First-principles data

Compound; Symmetry; System; Method; Remark; Result
Mn2HfSe6; C2/m; -; r2SCAN+rVV10; -; "constant-volume heat capacity (Cv, 50 K) 69.3 J/(mol K); constant-volume heat capacity (Cv, 100 K) 147.6 J/(mol K); constant-volume heat capacity (Cv, 200 K) 198.9 J/(mol K); constant-volume heat capacity (Cv, 298 K) 212.4 J/(mol K); constant-volume heat capacity (Cv, 600 K) 221.4 J/(mol K); constant-volume heat capacity (Cv, 1000 K) 223.2 J/(mol K)"
cubic CoIrSc2; No. 225; -; PBEsol+DMFT; -; electronic specific-heat coefficient γ 5.888 mJ/(mol K²)
rhombohedral As2Ca3Cd2Se2; No. 166; -; r2SCAN, harmonic; -; "upper bound over lower bound of the lowest forbidden phonon frequency range (DFT-r2SCAN, 1 if there is none) 1; r2SCAN zero-point vibrational energy 25.3 meV per atom; harmonic vibrational entropy at 298 K from r2SCAN 342.0 J/(mol K)"
orthorhombic Al3Ga2Mg2; No. 65; -; DFT-r2SCAN; -; "ΔE_hull 73 meV per atom; E_coh 2.87 eV/atom; DOS at the Fermi level 0.34 per eV per atom; unrenormalised electronic heat capacity coefficient 5.60 mJ/(mol K²); calculated density 3.63 g/cm3"
tetragonal AsNb; No. 109; -; DFT-r2SCAN; -; "vibrational entropy at 50 K 2.4 J/(mol K); vibrational entropy at 100 K 13.6 J/(mol K); vibrational entropy at 200 K 37.4 J/(mol K); vibrational entropy at 298 K 55.0 J/(mol K); vibrational entropy at 600 K 88.2 J/(mol K); vibrational entropy at 1000 K 113.4 J/(mol K)"
L12 LaSn3; Pm-3m; -; DFT-r2SCAN; -; "vibrational entropy at 50 K 44.0 J/(mol K); vibrational entropy at 100 K 97.6 J/(mol K); vibrational entropy at 200 K 162.0 J/(mol K); vibrational entropy at 298 K 201.2 J/(mol K); vibrational entropy at 600 K 270.4 J/(mol K); vibrational entropy at 1000 K 321.2 J/(mol K)"
tetragonal CoCuPd; No. 129; -; DFT-r2SCAN; -; "ΔE_hull 65 meV per atom; E_coh 4.26 eV/atom; DOS at the Fermi level 0.68 per eV per atom; unrenormalised electronic heat capacity coefficient 4.83 mJ/(mol K²); calculated density 10.05 g/cm3"
orthorhombic Mo5SnV6; No. 71; -; DFT-r2SCAN; -; "ΔE_hull 26 meV per atom; E_coh 5.07 eV/atom; DOS at the Fermi level 0.70 per eV per atom; unrenormalised electronic heat capacity coefficient 19.8 mJ/(mol K²); calculated density 8.50 g/cm3; formation energy with SOC -0.117 eV/atom"
tetragonal As3Ca2La4N2; No. 139; -; r2SCAN+rVV10; -; "ΔE_hull 101 meV per atom; E_coh 5.12 eV/atom; DOS at the Fermi level 0.25 per eV per atom; unrenormalised electronic heat capacity coefficient 6.4 mJ/(mol K²); calculated density 5.22 g/cm3"
monoclinic C6HfTa5; No. 12; -; DFT-r2SCAN; -; "ΔE_hull 0.0 meV per atom; E_coh 8.42 eV/atom; DOS at the Fermi level 0.29 per eV per atom; unrenormalised electronic heat capacity coefficient 8.3 mJ/(mol K²); calculated density 14.15 g/cm3; formation energy with SOC -0.764 eV/atom"
V12IrSn3; Pmmm; -; DFT-r2SCAN; -; "ΔE_hull 40 meV per atom; E_coh 4.77 eV/atom; DOS at the Fermi level 0.89 per eV per atom; unrenormalised electronic heat capacity coefficient 33.6 mJ/(mol K²); calculated density 8.12 g/cm3; formation energy with SOC -0.214 eV/atom"
tetragonal GeLaRu; No. 129; -; PBEsol+DMFT; -; electronic specific-heat coefficient γ 5.697 mJ/(mol K²)
Zr2PdGe2; P4/mbm; (100) surface, 6.6 Å film; PBEsol+DMFT; -; electronic specific-heat coefficient γ 5.475 mJ/(mol K²)
tetragonal ordered Mg0.75Zn0.25Se; No. 121; -; r2SCAN, harmonic; -; "harmonic vibrational entropy at 298 K from r2SCAN 66.4 J/(mol K); largest vibrational wavenumber at the Brillouin-zone centre (r2SCAN, LO shift omitted) 309 cm^-1; max. imag. phonon freq. (r2SCAN, listed as negative, 0 if none) 0 cm^-1; lowest Γ-point optical phonon frequency (r2SCAN, negative if imaginary) 81 cm^-1; ⟨ωph⟩ (r2SCAN) 182 cm^-1; r2SCAN zero-point vibrational energy 33.8 meV per atom"
cubic Fe4TiZn; No. 216; -; DFT-r2SCAN; -; "ΔE_hull 85 meV per atom; E_coh 4.18 eV/atom; DOS at the Fermi level 1.23 per eV per atom; unrenormalised electronic heat capacity coefficient 17.40 mJ/(mol K²); calculated density 7.22 g/cm3"
tetragonal Al2LaNi2; No. 129; -; DFT-r2SCAN; -; "ΔE_hull 75 meV per atom; E_coh 4.60 eV/atom; DOS at the Fermi level 0.75 per eV per atom; unrenormalised electronic heat capacity coefficient 8.80 mJ/(mol K²); calculated density 5.85 g/cm3"
CaAu3Ga; Pa-3; -; DFT-r2SCAN; -; "ΔE_hull 0.0 meV per atom; E_coh 3.65 eV/atom; DOS at the Fermi level 0.32 per eV per atom; unrenormalised electronic heat capacity coefficient 3.80 mJ/(mol K²); calculated density 11.97 g/cm3; formation energy with SOC -0.620 eV/atom"
trigonal Ca2LuSe3; No. 164; -; DFT-r2SCAN; -; "ΔE_hull 18 meV per atom; E_coh 4.81 eV/atom; DOS at the Fermi level 0.22 per eV per atom; unrenormalised electronic heat capacity coefficient 3.12 mJ/(mol K²); calculated density 5.57 g/cm3"
tetragonal MoNiSi2; No. 129; -; PET-OMAD-S (machine-learned potential); -; "lowest zone-centre optic mode frequency (negative when imaginary) 143.9 cm^-1; linear CTE α_avg (300 K) 8.253 ppm/°C; Grüneisen parameter at 300 K 1.767; heat capacity at 300 K under constant pressure 86.24 J/(mol K); S(298.15 K) 88.08 J/(mol K)"
tetragonal Co2Ni5Sn; No. 139; external pressure of 10 GPa; PBEsol+DMFT; -; electronic specific-heat coefficient γ 114.40 mJ/(mol K²)
orthorhombic NiPS; No. 29; -; DFT-r2SCAN; -; "ΔE_hull 28 meV per atom; E_coh 4.09 eV/atom; DOS at the Fermi level 0.32 per eV per atom; unrenormalised electronic heat capacity coefficient 2.28 mJ/(mol K²); calculated density 4.73 g/cm3"
PtAlSn; F-43m; -; DFT-r2SCAN; -; "linear CTE α_avg (300 K) 9.637 ppm/°C; Grüneisen parameter at 300 K 1.915; heat capacity at 300 K under constant pressure 72.54 J/(mol K); S(298.15 K) 104.49 J/(mol K)"
ScMn2Si2; I4/mmm; -; DFT-r2SCAN; -; "ΔE_hull 0.0 meV per atom; E_coh 4.54 eV/atom; DOS at the Fermi level 0.39 per eV per atom; unrenormalised electronic heat capacity coefficient 4.60 mJ/(mol K²); calculated density 4.78 g/cm3"
non-crystalline silicon magnesium oxynitride (Mg/(Si+Mg) = 0.16, N/(N+O) = 0.69); -; -; r2SCAN+rVV10; a learned potential made the glass; "vibrational entropy at 300 K 1.38 k_B per atom; ZPVE 105 meV per atom"